Compound  Space group  System  Functional  Remark  Result
Ba₃ZrTi₂O₉  No. 164  p-type carriers  r2SCAN+SOC  -  thermopower at 300 K for a doping level of 1e+18 cm⁻³ 743 μV/K; thermopower at 300 K for a doping level of 1e+19 cm⁻³ 545 μV/K; thermopower at 300 K for a doping level of 1e+20 cm⁻³ 349 μV/K; thermopower at 300 K for a doping level of 1e+21 cm⁻³ 163 μV/K
mercury indium sulfide thiospinel  -  electron carriers  HSE06+SOC  -  thermopower at 300 K for a doping level of 1e+18 cm⁻³ -211 μV/K; thermopower at 300 K for a doping level of 1e+19 cm⁻³ -69 μV/K
BaCuSb  No. 194  electron carriers  r2SCAN+SOC  The undoped crystal's own electrons and holes change the coefficient by 10 μV/K or more up to 10²⁰ per cm³ at 300 K, up to 10²⁰ at 600 K and up to 10²¹ at 900 K, and the second set's often at heavier doping and lower temperature too. Those values, of which some even have their sign reversed, hang on the overlap, and on giving electrons and holes the same relaxation time. r2SCAN can close a real gap. HSE06 gives these bands no gap  thermopower at 300 K for a doping level of 1e+18 cm⁻³ -16 μV/K; thermopower at 300 K for a doping level of 1e+19 cm⁻³ -19 μV/K; thermopower at 300 K for a doping level of 1e+20 cm⁻³ -38 μV/K; thermopower at 300 K for a doping level of 1e+21 cm⁻³ -44 μV/K
CsZn2HP2O8  Cmce  electrons  HSE06+SOC  -  thermopower at 300 K for a doping level of 1e+18 cm⁻³ -405 μV/K; thermopower at 300 K for a doping level of 1e+19 cm⁻³ -214 μV/K; thermopower at 300 K for a doping level of 1e+20 cm⁻³ -69 μV/K
RuSbS  No. 14  p-type carriers  HSE06+SOC  -  thermopower at 300 K for a doping level of 1e+18 cm⁻³ 502 μV/K; thermopower at 300 K for a doping level of 1e+19 cm⁻³ 309 μV/K; thermopower at 300 K for a doping level of 1e+20 cm⁻³ 156 μV/K; thermopower at 300 K for a doping level of 1e+21 cm⁻³ 72 μV/K
CrB-type tantalum monoboride  -  p-type carriers  r2SCAN+SOC  The undoped crystal's own electrons and holes change the coefficient by 10 μV/K or more up to 10²¹ per cm³ at 300 K, up to 10²¹ at 600 K and up to 10²¹ at 900 K, and the second set's often at heavier doping and lower temperature too. Those values, of which some even have their sign reversed, hang on the overlap, and on giving electrons and holes the same relaxation time. r2SCAN can close a real gap. HSE06 gives these bands no gap  thermopower at 300 K for a doping level of 1e+18 cm⁻³ -13 μV/K; thermopower at 300 K for a doping level of 1e+19 cm⁻³ -13 μV/K; thermopower at 300 K for a doping level of 1e+20 cm⁻³ -13 μV/K; thermopower at 300 K for a doping level of 1e+21 cm⁻³ -15 μV/K
Ba₂ZnB₆O₁₂  No. 2  p-type carriers  r2SCAN+SOC  -  thermopower at 300 K for a doping level of 1e+18 cm⁻³ 661 μV/K; thermopower at 300 K for a doping level of 1e+19 cm⁻³ 462 μV/K; thermopower at 300 K for a doping level of 1e+20 cm⁻³ 263 μV/K; thermopower at 300 K for a doping level of 1e+21 cm⁻³ 59 μV/K
Cd2TeS  P-4m2  electrons  r2SCAN+SOC  -  thermopower at 300 K for a doping level of 1e+18 cm⁻³ -222 μV/K; thermopower at 300 K for a doping level of 1e+19 cm⁻³ -78 μV/K; thermopower at 300 K for a doping level of 1e+20 cm⁻³ -24 μV/K
AgAuAl₂O₄  No. 187  electron carriers  r2SCAN+SOC  The undoped crystal's own electrons and holes change the coefficient by 10 μV/K or more up to 10¹⁸ per cm³ at 600 K and up to 10¹⁹ at 900 K, and the second set's often at heavier doping and lower temperature too. Those values hang on the gap, and on giving electrons and holes the same relaxation time. r2SCAN usually makes a gap too narrow. HSE06 gives these bands a gap of 1.36 eV  thermopower at 300 K for a doping level of 1e+18 cm⁻³ -454 μV/K; thermopower at 300 K for a doping level of 1e+19 cm⁻³ -261 μV/K; thermopower at 300 K for a doping level of 1e+20 cm⁻³ -99 μV/K
Cd2OS  Cm  electrons  HSE06+SOC  -  thermopower at 300 K for a doping level of 1e+18 cm⁻³ -256 μV/K; thermopower at 300 K for a doping level of 1e+19 cm⁻³ -96 μV/K; thermopower at 300 K for a doping level of 1e+20 cm⁻³ -26 μV/K
tristrontium tungstate (Sr₃WO₆)  No. 12  electron carriers  r2SCAN+SOC  -  thermopower at 300 K for a doping level of 1e+18 cm⁻³ -534 μV/K; thermopower at 300 K for a doping level of 1e+19 cm⁻³ -338 μV/K; thermopower at 300 K for a doping level of 1e+20 cm⁻³ -166 μV/K; thermopower at 300 K for a doping level of 1e+21 cm⁻³ -84 μV/K
ZnAl₂B₂₈  No. 1  electron carriers  HSE06+SOC  -  thermopower at 300 K for a doping level of 1e+18 cm⁻³ -542 μV/K; thermopower at 300 K for a doping level of 1e+19 cm⁻³ -345 μV/K; thermopower at 300 K for a doping level of 1e+20 cm⁻³ -162 μV/K; thermopower at 300 K for a doping level of 1e+21 cm⁻³ -36 μV/K
CsCuZrSe₃  No. 63  electron carriers  r2SCAN+SOC  The undoped crystal's own electrons and holes change the coefficient by 10 μV/K or more up to 10¹⁹ per cm³ at 600 K and up to 10²⁰ at 900 K, and the second set's often at heavier doping and lower temperature too. Those values hang on the gap, and on giving electrons and holes the same relaxation time. r2SCAN usually makes a gap too narrow. HSE06 gives these bands a gap of 0.95 eV  thermopower at 300 K for a doping level of 1e+18 cm⁻³ -615 μV/K; thermopower at 300 K for a doping level of 1e+19 cm⁻³ -418 μV/K; thermopower at 300 K for a doping level of 1e+20 cm⁻³ -228 μV/K; thermopower at 300 K for a doping level of 1e+21 cm⁻³ -51 μV/K
fergusonite erbium niobate  -  p-type carriers  r2SCAN+SOC  -  thermopower at 300 K for a doping level of 1e+18 cm⁻³ 629 μV/K; thermopower at 300 K for a doping level of 1e+19 cm⁻³ 431 μV/K; thermopower at 300 K for a doping level of 1e+20 cm⁻³ 241 μV/K; thermopower at 300 K for a doping level of 1e+21 cm⁻³ 101 μV/K
ZnSiO3  Ibam  electrons  HSE06+SOC  -  thermopower at 300 K for a doping level of 1e+18 cm⁻³ -389 μV/K; thermopower at 300 K for a doping level of 1e+19 cm⁻³ -200 μV/K; thermopower at 300 K for a doping level of 1e+20 cm⁻³ -62 μV/K
Cd₄BeTe₅  No. 82  electron carriers  r2SCAN+SOC  -  thermopower at 300 K for a doping level of 1e+18 cm⁻³ -224 μV/K; thermopower at 300 K for a doping level of 1e+19 cm⁻³ -77 μV/K; thermopower at 300 K for a doping level of 1e+20 cm⁻³ -22 μV/K
SrBiO₂(NO₃)  No. 8  p-type carriers  HSE06+SOC  -  thermopower at 300 K for a doping level of 1e+18 cm⁻³ 596 μV/K; thermopower at 300 K for a doping level of 1e+19 cm⁻³ 398 μV/K; thermopower at 300 K for a doping level of 1e+20 cm⁻³ 207 μV/K; thermopower at 300 K for a doping level of 1e+21 cm⁻³ 65 μV/K
Ag₂HgGeTeS₃  No. 8  p-type carriers  HSE06+SOC  -  thermopower at 300 K for a doping level of 1e+18 cm⁻³ 582 μV/K; thermopower at 300 K for a doping level of 1e+19 cm⁻³ 385 μV/K; thermopower at 300 K for a doping level of 1e+20 cm⁻³ 199 μV/K; thermopower at 300 K for a doping level of 1e+21 cm⁻³ 51 μV/K
BaBi₂O₅  No. 63  p-type carriers  r2SCAN+SOC  The undoped crystal's own electrons and holes change the coefficient by 10 μV/K or more up to 10²⁰ per cm³ at 300 K, up to 10²¹ at 600 K and up to 10²¹ at 900 K, and the second set's often at heavier doping and lower temperature too. Those values, of which some even have their sign reversed, hang on the overlap, and on giving electrons and holes the same relaxation time. r2SCAN can close a real gap. HSE06 gives these bands no gap  thermopower at 300 K for a doping level of 1e+18 cm⁻³ -8 μV/K; thermopower at 300 K for a doping level of 1e+19 cm⁻³ 1 μV/K; thermopower at 300 K for a doping level of 1e+20 cm⁻³ 72 μV/K; thermopower at 300 K for a doping level of 1e+21 cm⁻³ 74 μV/K
diindium triselenide (In₂Se₃)  No. 164  electron carriers  r2SCAN+SOC  The undoped crystal's own electrons and holes change the coefficient by 10 μV/K or more up to 10¹⁸ per cm³ at 300 K, up to 10¹⁹ at 600 K and up to 10²⁰ at 900 K, and the second set's often at heavier doping and lower temperature too. Those values hang on the gap, and on giving electrons and holes the same relaxation time. r2SCAN usually makes a gap too narrow. HSE06 gives these bands a gap of 0.60 eV  thermopower at 300 K for a doping level of 1e+18 cm⁻³ -406 μV/K; thermopower at 300 K for a doping level of 1e+19 cm⁻³ -231 μV/K; thermopower at 300 K for a doping level of 1e+20 cm⁻³ -79 μV/K
molybdenum sulfide selenide (MoSeS)  No. 164  p-type carriers  HSE06+SOC  -  thermopower at 300 K for a doping level of 1e+18 cm⁻³ 486 μV/K; thermopower at 300 K for a doping level of 1e+19 cm⁻³ 291 μV/K; thermopower at 300 K for a doping level of 1e+20 cm⁻³ 118 μV/K; thermopower at 300 K for a doping level of 1e+21 cm⁻³ 17 μV/K
Se₂S  No. 5  p-type carriers  r2SCAN+SOC  -  thermopower at 300 K for a doping level of 1e+18 cm⁻³ 610 μV/K; thermopower at 300 K for a doping level of 1e+19 cm⁻³ 412 μV/K; thermopower at 300 K for a doping level of 1e+20 cm⁻³ 218 μV/K; thermopower at 300 K for a doping level of 1e+21 cm⁻³ 62 μV/K
ThRh₂  No. 194  electron carriers  r2SCAN+SOC  The undoped crystal's own electrons and holes change the coefficient by 10 μV/K or more up to 10²¹ per cm³ at 300 K, up to 10²¹ at 600 K and up to 10²¹ at 900 K, and the second set's often at heavier doping and lower temperature too. Those values hang on the overlap, and on giving electrons and holes the same relaxation time. HSE06 gives these bands no gap  thermopower at 300 K for a doping level of 1e+18 cm⁻³ -5 μV/K; thermopower at 300 K for a doping level of 1e+19 cm⁻³ -5 μV/K; thermopower at 300 K for a doping level of 1e+20 cm⁻³ -6 μV/K; thermopower at 300 K for a doping level of 1e+21 cm⁻³ -7 μV/K
TlIn3S5  C2/m  electrons  r2SCAN+SOC  -  thermopower at 300 K for a doping level of 1e+18 cm⁻³ -518 μV/K; thermopower at 300 K for a doping level of 1e+19 cm⁻³ -324 μV/K; thermopower at 300 K for a doping level of 1e+20 cm⁻³ -155 μV/K; thermopower at 300 K for a doping level of 1e+21 cm⁻³ -54 μV/K
Ba₂SrIn₂As₄  No. 12  p-type carriers  r2SCAN+SOC  The undoped crystal's own electrons and holes change the coefficient by 10 μV/K or more up to 10¹⁸ per cm³ at 600 K and up to 10¹⁹ at 900 K, and the second set's often at heavier doping and lower temperature too. Those values, of which some even have their sign reversed, hang on the gap, and on giving electrons and holes the same relaxation time. r2SCAN usually makes a gap too narrow. HSE06 gives these bands a gap of 0.73 eV  thermopower at 300 K for a doping level of 1e+18 cm⁻³ 508 μV/K; thermopower at 300 K for a doping level of 1e+19 cm⁻³ 310 μV/K; thermopower at 300 K for a doping level of 1e+20 cm⁻³ 127 μV/K; thermopower at 300 K for a doping level of 1e+21 cm⁻³ 45 μV/K
CaSiF6  Fm-3m  electrons  HSE06+SOC  -  thermopower at 300 K for a doping level of 1e+18 cm⁻³ -434 μV/K; thermopower at 300 K for a doping level of 1e+19 cm⁻³ -241 μV/K; thermopower at 300 K for a doping level of 1e+20 cm⁻³ -84 μV/K
SbAs₃Se₆  No. 11  electron carriers  r2SCAN+SOC  The undoped crystal's own electrons and holes change the coefficient by 10 μV/K or more up to 10¹⁸ per cm³ at 600 K and up to 10¹⁹ at 900 K, and the second set's often at heavier doping and lower temperature too. Those values hang on the gap, and on giving electrons and holes the same relaxation time. r2SCAN usually makes a gap too narrow. HSE06 gives these bands a gap of 0.91 eV  thermopower at 300 K for a doping level of 1e+18 cm⁻³ -422 μV/K; thermopower at 300 K for a doping level of 1e+19 cm⁻³ -230 μV/K; thermopower at 300 K for a doping level of 1e+20 cm⁻³ -68 μV/K; thermopower at 300 K for a doping level of 1e+21 cm⁻³ -21 μV/K
La₄N₂Te₂S  No. 12  p-type carriers  HSE06+SOC  -  thermopower at 300 K for a doping level of 1e+18 cm⁻³ 455 μV/K; thermopower at 300 K for a doping level of 1e+19 cm⁻³ 264 μV/K; thermopower at 300 K for a doping level of 1e+20 cm⁻³ 111 μV/K; thermopower at 300 K for a doping level of 1e+21 cm⁻³ 42 μV/K
magnesium tungsten oxide (MgWO₄)  No. 13  electron carriers  HSE06+SOC  -  thermopower at 300 K for a doping level of 1e+18 cm⁻³ -647 μV/K; thermopower at 300 K for a doping level of 1e+19 cm⁻³ -449 μV/K; thermopower at 300 K for a doping level of 1e+20 cm⁻³ -256 μV/K; thermopower at 300 K for a doping level of 1e+21 cm⁻³ -96 μV/K
MgTe2O5  Pbcn  holes  r2SCAN+SOC  -  thermopower at 300 K for a doping level of 1e+18 cm⁻³ 468 μV/K; thermopower at 300 K for a doping level of 1e+19 cm⁻³ 274 μV/K; thermopower at 300 K for a doping level of 1e+20 cm⁻³ 106 μV/K; thermopower at 300 K for a doping level of 1e+21 cm⁻³ 25 μV/K
Ca₃In₂As₄  No. 58  electron carriers  HSE06+SOC  -  thermopower at 300 K for a doping level of 1e+18 cm⁻³ -212 μV/K; thermopower at 300 K for a doping level of 1e+19 cm⁻³ -77 μV/K; thermopower at 300 K for a doping level of 1e+20 cm⁻³ -84 μV/K
Ca₂Ni₃O₈  No. 12  electron carriers  r2SCAN+U+SOC  The undoped crystal's own electrons and holes change the coefficient by 10 μV/K or more up to 10¹⁹ per cm³ at 900 K, and the second set's often at heavier doping and lower temperature too. Those values hang on the gap, and on giving electrons and holes the same relaxation time. HSE06 gives these bands a gap of 2.47 eV  thermopower at 300 K for a doping level of 1e+18 cm⁻³ -698 μV/K; thermopower at 300 K for a doping level of 1e+19 cm⁻³ -500 μV/K; thermopower at 300 K for a doping level of 1e+20 cm⁻³ -303 μV/K; thermopower at 300 K for a doping level of 1e+21 cm⁻³ -118 μV/K